Simulation summary

Ta3NbW2 (P4/mmm, No. 123) by DFT-r2SCAN -> free-carrier plasma frequency 6.79 eV, r.m.s. Fermi speed 5.64 ×10⁵ m/s, ρλ 6.52 ×10⁻¹⁶ Ω m², lowest free-carrier plasma energy 5.02 eV, largest intraband plasma frequency 7.52 eV, ρλ along the most favorable axis 5.25 ×10⁻¹⁶ Ω m²
KNaSnF6 (Pna2_1, No. 33) by DFT-r2SCAN -> elastic constant C11 40.7 GPa, elastic constant C12 26.8 GPa, elastic constant C13 10.9 GPa, elastic constant C22 51.2 GPa, elastic constant C23 21.9 GPa, elastic constant C33 63.4 GPa
Ni6Sn2Si (P-62m, No. 189) by DFT-r2SCAN -> Si 3p orbital occupancy per atom 3.1, occupied Si 3p band centre relative to EF -4.84 eV
SrTiH4 (R-3m, No. 166), at 2 GPa by DFT-PBEsol -> cell volume per atom 10 Å³/atom
V2Se9 (C2/c, No. 15) by r2SCAN+rVV10 -> ΔE to next VB (same spin) 0.00 eV
trigonal HfS2 (0001)/orthorhombic Ag3PS4 (010) heterojunction by r2SCAN+rVV10 with HSE06 band edges -> VBO (HfS2 relative to Ag3PS4) -1.22 eV, CBO (HfS2 relative to Ag3PS4) -1.67 eV
C22H22CuN8O4 (P-1, No. 2) by r2SCAN+rVV10 -> average partial charge on copper by Bader partitioning 1.11 e, average partial charge on carbon by Bader partitioning 0.46 e, average partial charge on oxygen by Bader partitioning -1.15 e, average partial charge on nitrogen by Bader partitioning -1.06 e, average partial charge on hydrogen by Bader partitioning 0.09 e
KZn2(BO3)Cl2 (R32), N on O's site, in the growth that favours it most by r2SCAN with HSE06 band edges -> formation energy with the Fermi level at midgap 2.23 eV